Simulation summary

At the anisotropic Eliashberg theory in r2SCAN level, Ta3B4 (Immm) shows a r2SCAN superconducting critical temperature from the anisotropic Eliashberg equations of 0.4 K.